| Formula | Space group | Functional | Conventional cell volume (Z = 1) [Å³] |
|---|---|---|---|
| Ag3Li2Cd | P-3m1 | LDA | 92.50 |